## Sb4GaAlAs6 [P3m1]
DFT-r2SCAN results
remark: doubtful: it relaxed to a cell whose proportions differ from the given one's by over 8%
unit-cell volume: 389.3 Å³
number of formula units Z: 1
volume per atom: 32.44 Å³

## ordered Mg0.5Zn0.5Te [Pmc21]
CHGNet 0.3.0 (machine-learned potential) results
unit-cell volume (8 atoms): 254.7 Å³

## rock-salt strontium oxide [Fm-3m]
r2SCAN0 results
unit-cell volume: 135.6 Å³
number of formula units Z: 4

## La2Zn5Sn3 [P-4m2]
DFT-HSE06 results
unit-cell volume (Z = 1): 231.0 Å³

## BaBe3O4 [P-62c]
DFT-r2SCAN results
unit-cell volume: 172.6 Å³
number of atoms in the cell: 16

## Zn2SnSiSb4 [I-4]
SCAN0 results
unit-cell volume: 460.4 Å³
number of formula units Z: 2
volume per atom: 28.78 Å³

## GaAl4Sb5 [Imm2]
DFT-PBEsol results
unit-cell volume: 583.9 Å³
number of formula units Z: 2

## Ta8V3Mo [I4mm]
HISS results
unit-cell volume (24 atoms): 400.8 Å³

## W2MoSi6 [C2/m]
MACE-MPA-0 (machine-learned potential) results
unit-cell volume: 243.5 Å³
number of formula units Z: 2

## CaZnSiGeN4 [I-4]
DFT-r2SCAN results
unit-cell volume: 190.7 Å³
number of formula units Z: 2
volume per atom: 11.92 Å³

## Tl2LiMnH6 [P-3m1]
DFT-PBEsol results
unit-cell volume: 115.8 Å³
number of atoms in the cell: 10

## MgSnO2 [P4mm]
rev-vdW-DF2 results
unit-cell volume: 210.8 Å³
number of formula units Z: 3
volume per atom: 17.57 Å³